DFT results

Zn₄GeSiO₈ (space group I-4)
functional: MACE-MPA-0 (machine-learned potential)
cell volume V: 342.8 Å³
number of formula units Z: 2
volume per atom: 12.24 Å³

InGaS2 (space group P4/mmm)
functional: r2SCAN meta-GGA
conventional cell volume: 81.03 Å³
number of formula units Z: 1

stolzite (lead tungstate)
functional: SCAN
unit cell volume: 358.1 Å³
number of formula units Z: 4

GaAl4As4Sb (space group Imm2)
functional: GGA-PBEsol
cell volume V (20 atoms): 480.0 Å³
volume per atom: 24.00 Å³

CsPbBr3 (space group R-3c)
functional: SCAN+rVV10
cell volume (hexagonal axes, Z = 6): 1191 Å³
volume per atom: 39.69 Å³

Zn₃Fe₂Ce (space group P6/mmm)
functional: r2SCAN meta-GGA
remark: doubtful
cell volume V (Z = 1): 98.06 Å³

ScGeTe₃ (space group P-31m)
functional: r2SCAN meta-GGA
conventional cell volume (Z = 2): 327.1 Å³

L12 Pd₃Fe
functional: revPBE
conventional cell volume: 60.07 Å³
number of atoms in the cell: 4